compound	symmetry	theory	result
rhombohedral Al5P3As2	R3m	PET-OMat-S (machine-learned potential)	unit cell volume (hexagonal axes) 657.0 Å³; number of formula units Z 3
hexagonal ZrRuP	-	r²SCAN	unit cell volume 137.0 Å³; number of formula units Z 3
tetragonal Ba2Cu2NiO2Se2	I4/mmm	GGA-PBEsol	unit cell volume (18 atoms) 316.1 Å³
cubic BaSrFeBiSe6	F-43m	MACE-MPA-0 (machine-learned potential)	unit cell volume 1155 Å³; number of atoms in the cell 40
tetragonal Ti2Cu5In intermetallic	P4/mmm	r²SCAN	unit cell volume (Z = 1) 109.8 Å³
Ac2NI2Cl	Ibam	r2SCAN+rVV10	unit cell volume (24 atoms) 728.6 Å³
hexagonal Hf2Sn intermetallic	P6_3/mmc	r2SCAN+SOC	unit cell volume 127.6 Å³; number of atoms in the cell 6
Nb5GaSb2	I4/mcm	r²SCAN	unit cell volume 584.3 Å³; number of formula units Z 4
double perovskite La2MgGeO6	-	r²SCAN	unit cell volume (hexagonal axes, Z = 3) 351.9 Å³; volume per atom 11.73 Å³
SnCuPF	P4/mmm	GGA-PBE	unit cell volume 71.49 Å³; number of formula units Z 1
triclinic Cs3NiO2(TeO3)	P-1	r²SCAN	unit cell volume 506.6 Å³; number of atoms in the cell 20
tetragonal Hg3ZnSe4 (mercury zinc selenide)	I-42m	optB88-vdW	unit cell volume 457.8 Å³; number of atoms in the cell 16; volume per atom 28.61 Å³